Calculated properties

HgZn3S2Te2 (space group P3m1) | optB88-vdW | unit cell volume 213.2 Å³ | number of formula units Z 1
CsNbSe3 (space group Pm-3m) | SevenNet-0 (machine-learned potential) | unit-cell volume 141.7 Å³ | number of formula units Z 1
L10 FePt | PBEsol | unit-cell volume (2 atoms) 26.97 Å³
Ti3CuPt2 (space group P4/mmm) | HSE06 | volume of the conventional unit cell (6 atoms) 89.25 Å³
Pb4GeSn3 (space group P-43m) | r2SCAN+rVV10 | volume of the conventional unit cell 290.1 Å³ | number of formula units Z 1
scheelite-type NaO4I | PBEsol | cell volume V (24 atoms) 334.3 Å³ | volume per atom 13.93 Å³
GaIn2P3 (space group I-4m2) | PET-OMAD-S (machine-learned potential) | unit cell volume 282.8 Å³ | number of formula units Z 2 | volume per atom 23.57 Å³
YHfN (space group P-6m2) | rMS-RPBEl | volume of the conventional unit cell 105.6 Å³ | number of formula units Z 2
Mg2Cd4SeS4Te (space group Cm) | HSE06 | unit-cell volume 641.3 Å³ | number of formula units Z 2
S (space group I4/mmm) | HSE06+D3(BJ) | cell volume V (4 atoms) 84.32 Å³ | volume per atom 21.08 Å³
BaLa2ZrO6 (space group R3) | HSE06 | unit cell volume (hexagonal axes, Z = 3) 507.5 Å³
BaCd2Ge2 (space group I4/mmm) | r2SCAN | unit cell volume (10 atoms) 251.3 Å³ | volume per atom 25.13 Å³
Rh3Cu2Ag2 (space group Cmcm) | r2SCAN | unit cell volume (28 atoms) 398.3 Å³ | volume per atom 14.23 Å³
La4NiAl3O12 (space group I4/mmm) | r2SCAN+U | unit cell volume (Z = 2) 438.4 Å³
Ta4MoC5 (space group I4/m) | r2SCAN | unit cell volume (20 atoms) 219.6 Å³ | volume per atom 10.98 Å³
Cr6AlSi (space group P4/mmm) | r2SCAN (remark: doubtful) | unit cell volume (Z = 1) 101.9 Å³
Be18NbWO22F3 (space group P1) | r2SCAN | volume of the unit cell (Z = 1) 364.9 Å³ | volume per atom 8.110 Å³
Cu3Y2AlO6 (space group C2/m) | r2SCAN | conventional cell volume (24 atoms) 320.4 Å³ | volume per atom 13.35 Å³
zincite (ZnO) | vdW-DF2 | cell volume V (4 atoms) 52.08 Å³
CrTe2 (space group C2/m) | rev-vdW-DF2 | unit cell volume (6 atoms) 151.2 Å³ | volume per atom 25.20 Å³
Cs2Rb4CaV2O8Te (space group P-3m1) | r2SCAN | unit cell volume 493.9 Å³ | number of atoms in the cell 18 | volume per atom 27.44 Å³
L21 Ru2CrGe | r2SCAN | unit cell volume (16 atoms) 212.2 Å³
RbCdInIBr5 (space group P1) | PBEsol | unit-cell volume (Z = 1) 335.2 Å³
Sc2CuS (space group Cmcm) | r2SCAN | conventional cell volume 285.3 Å³ | number of formula units Z 4
In2SnI4 (space group C2/m) | PBEsol (remark: doubtful: the cell's symmetry or starting geometry may have kept it from a lower structure) | unit cell volume (14 atoms) 599.3 Å³
Ti3AuZn2 (space group P4mm) | PBEsol | unit-cell volume (6 atoms) 93.20 Å³
hexagonal close-packed Y | r2SCAN | unit cell volume 66.99 Å³ | number of atoms in the cell 2
CdZn2SeTe2 (space group I-4m2) | PET-OMat-S+D3(BJ) (machine-learned potential) | unit cell volume (12 atoms) 338.9 Å³ | volume per atom 28.25 Å³
L21 Ni2MnSb | r2SCAN | volume of the unit cell 219.2 Å³ | number of atoms in the cell 16 | volume per atom 13.70 Å³
Ir4MgZnAl2 (space group I4/mmm) | r2SCAN | volume of the conventional unit cell (16 atoms) 219.0 Å³
Ag10SbPS8 (space group Cm) | SevenNet-0 (machine-learned potential) | volume of the unit cell 902.2 Å³ | number of atoms in the cell 40 | volume per atom 22.55 Å³
Ta2O5 (space group Cmmm) | PBEsol | volume of the unit cell 193.5 Å³ | number of atoms in the cell 14